DFT results

Calculations on Li3BO3 [P21/c] with revPBE+D3 yield a cell volume (28 atoms) of 234.9 Å³. Calculations on BaZrN2 [R-3m] with PBEsol yield a cell volume (hexagonal axes) of 185.6 Å³ and a number of formula units Z of 3. With PBE, we obtain for Sr3AsTe2 [P63/mcm] a cell volume (Z = 2) of 434.0 Å³. Calculations on GaTiSbO6 [P42nm] with r2SCAN+U yield a cell volume of 192.1 Å³ and a number of formula units Z of 2.